Simulation summary

| crystal | space group | functional | result |
|---|---|---|---|
| Rb3La2AcTe6 | C2/m, no. 12 | r2SCAN shifted to the HSE06 gap + spin-orbit coupling | calculated onset above band gap 0.47 eV; onset of direct absorption at 10 per μm 2.78 eV; direct absorption at 589 nm 0.00 per μm; efficiency of an ideal solar cell 0.5 μm thick by direct absorption 8.9 % |
| CaRu3B2 | P6/mmm, no. 191 | r²SCAN | Curie Weiss temperature 216 K |